DFT results

formula; space group; functional; result
O11P2SrTa2; No. 8; HSE06; formation enthalpy -2.87 eV per atom
FeO6PoY; No. 163; r2SCAN+U; "O 2p electron count per atom (filled states) 5.0; band center ε_2p − E_VBM of occupied O states -2.29 eV"
F6Li2V; No. 136; r2SCAN+U; gravimetric heat capacity at constant volume (298 K) 1.01 kJ/(kg K)
EuCmO4; No. 166; r2SCAN; "total moment μ_tot 11 μB per formula unit; Js 1.62 T; P(EF) 100 %"
tetragonal MoSi2(001) covered by NaTl-type LiGa(111); -; r2SCAN+rVV10; "work of separation per unit area 1.78 J m⁻²; closest atomic contact across the interface 2.53 Å; contact potential difference Φ(LiGa) − Φ(MoSi2) -1.40 eV"
cubic BaZrO3(100)/rock-salt MgO(100) heterojunction; -; r2SCAN+rVV10 with HSE06 band edges; "valence-band edge of BaZrO3 above that of MgO -0.262 eV; conduction-band edge of BaZrO3 above that of MgO -2.28 eV"
Ca2MgPt2Ga3; Cm; r2SCAN; worst-axis ρ0λ 30.1 ×10⁻¹⁶ Ω m²
Br3FGe2; No. 12; r2SCAN+rVV10; average volume per atom 28.9 Å3/atom